First-principles data

When monoclinic Hg2CdO2 (space group C2/m) is calculated with r2SCAN, the volume of the unit cell (10 atoms) is 172.1 Å³. We ran PET-OMat-S (machine-learned potential) on rhombohedral Sn2C3Si3 (space group R3m) and found that its cell volume (hexagonal axes, 24 atoms) is 408.8 Å³ and its volume per atom is 17.03 Å³. We ran MS1 on cubic CoTa (space group Pm-3m) (remark: not the ground state) and found that its cell volume V is 28.66 Å³ and its number of formula units Z is 1. We ran HSE06 on orthorhombic MoNb2Al9 (space group Fmmm) and found that its unit cell volume is 739.5 Å³ and its number of atoms in the cell is 48.